Computed values

Q: What does PBEsol give for monoclinic Sc3BiSbTe (C2/c) (remark: doubtful: it relaxed to a cell whose proportions differ from the given one's by over 8%)?
A: The electronic density of states near the Fermi level (within about 0.4 eV) is 0.453 states/eV per atom, the frequency of the highest optical mode at Γ in the computed cell is 220.8 1/cm and the E_mix (ref. Sc3Sb2Te and Sc3Bi2Te, both Immm) is 0.102 meV/atom.

Q: What does r2SCAN+rVV10 give for PdC10N2H8I2Cl2 (P-1)?
A: The splitting of the top two valence bands is 0.34 eV.

Task: estimate the r2SCAN+U result for Co2As2O7 (P1).
Answer: spacing between the uppermost valence band and the next one of like spin 0.00 eV

Q: What does r2SCAN give for FeB-type LaSi?
A: The s11(0 K) is 11.0 1/TPa, the s22(0 K) is 10.1 1/TPa, the s33(0 K) is 9.47 1/TPa, the s12(0 K) is -3.72 1/TPa, the s13(0 K) is -3.19 1/TPa and the s23(0 K) is -1.17 1/TPa.